In3CrO6 in R-3 / r2SCAN meta-GGA / Λ at κ$_{cum}$/κ$_L$ = 0.5 (r2SCAN phonon BTE, 300 K) 149.6 nm / Γ$_{4ph}$/Γ$_{total}$ of heat-carrying phonons at room temperature (r2SCAN, BTE) 3.2 % / κ$_L$(isotopically pure)/κ$_L$(natural) − 1 (r2SCAN, 300 K) 0.1 %
La4Al2O9 in P21/c / r2SCAN meta-GGA / Λ at κ$_{cum}$/κ$_L$ = 0.5 (r2SCAN phonon BTE, 300 K) 35.4 nm / Γ$_{4ph}$/Γ$_{total}$ of heat-carrying phonons at room temperature (r2SCAN, BTE) 10.0 %